formula; symmetry; functional; C11 [GPa]; C12 [GPa]; C13 [GPa]; C33 [GPa]; C44 [GPa]; C14 [GPa]
AgSiP; #160; r²SCAN; 133; 25.7; 28.8; 266; 10.3; 1.8
Sc2PO; #166; r²SCAN; 214; 88.9; 83.6; 230; 99.9; -10.0